With r2SCAN, we obtain for crystalline Tc₃Nb on top of amorphous ZrO₂ (remark: a learned potential made the glass) a workfunction of the detached gate metal of 4.375 eV and an unrelaxed work of separation of 3.126 J/m2.
With r2SCAN, we obtain for Ir3Sc on amorphous HfO2 (remark: a learned potential made the glass) a workfunction of the detached gate metal of 3.28 eV and an unrelaxed work of separation of 3.61 J/m2.
With r2SCAN, we obtain for crystalline Hf₃ZrC₄ on top of amorphous ZrO₂, with 2 interfacial O atoms per nm² (remark: a learned potential made the glass) a workfunction of the detached gate metal of 4.681 eV and an unrelaxed work of separation of 4.258 J/m2.
With r2SCAN, we obtain for crystalline CuTc on amorphous ZrO2 with 2 O/nm² between them (remark: a learned potential made the glass) a workfunction of the detached gate metal of 5.223 eV and an unrelaxed work of separation of 2.276 J/m2.
With r2SCAN, we obtain for crystalline Ti₃W on top of amorphous HfO₂, with 7 interfacial O atoms per nm² (remark: a learned potential made the glass) a workfunction of the detached gate metal of 4.319 eV and an unrelaxed work of separation of 3.029 J/m2.
Calculations on AuMg on top of amorphous ZrO₂ with r2SCAN (remark: a learned potential made the glass) yield a workfunction of the detached gate metal of 3.54 eV and an unrelaxed work of separation of 1.91 J/m2.
With r2SCAN, we obtain for crystalline Mo3WN4 on amorphous HfO2 with 2 O/nm² between them (remark: a learned potential made the glass) a workfunction of the detached gate metal of 4.898 eV and an unrelaxed work of separation of 3.215 J/m2.
Calculations on crystalline WN on top of amorphous HfSiO₄, with 4.5 interfacial O atoms per nm² with r2SCAN (remark: a learned potential made the glass) yield a workfunction of the detached gate metal of 5.540 eV.
With r2SCAN, we obtain for largely disordered AuLa on top of amorphous Al₂O₃ (remark: a learned potential made the glass) a workfunction of the detached gate metal of 2.621 eV and an unrelaxed work of separation of 3.327 J/m2.
Calculations on crystalline Hf₃VN₄ on top of amorphous Al₂O₃, with 2 interfacial O atoms per nm² with r2SCAN (remark: a learned potential made the glass) yield a workfunction of the detached gate metal of 4.748 eV and an unrelaxed work of separation of 3.632 J/m2.
Calculations on crystalline HfMoC₂ on top of amorphous ZrO₂, with 4.5 interfacial O atoms per nm² with r2SCAN (remark: a learned potential made the glass) yield a workfunction of the detached gate metal of 5.231 eV.
With r2SCAN, we obtain for crystalline MoN on amorphous ZrO2 with 7 O/nm² between them (remark: a learned potential made the glass) a workfunction of the detached gate metal of 6.329 eV.
Calculations on largely disordered IrZr on top of amorphous HfO₂, with 2 interfacial O atoms per nm² with r2SCAN (remark: a learned potential made the glass) yield a workfunction of the detached gate metal of 3.851 eV and an unrelaxed work of separation of 4.375 J/m2.
With r2SCAN, we obtain for crystalline NiPt on top of amorphous ZrO₂, with 4.5 interfacial O atoms per nm² (remark: a learned potential made the glass) a workfunction of the detached gate metal of 6.098 eV and an unrelaxed work of separation of 1.819 J/m2.
With r2SCAN, we obtain for crystalline Ru₃Ni on top of amorphous HfSiO₄, with 2 interfacial O atoms per nm² (remark: a learned potential made the glass) a workfunction of the detached gate metal of 5.329 eV and an unrelaxed work of separation of 1.035 J/m2.
Calculations on Cd3Hf on amorphous Al2O3 with r2SCAN (remark: a learned potential made the glass) yield a workfunction of the detached gate metal of 3.720 eV and an unrelaxed work of separation of 1.030 J/m2.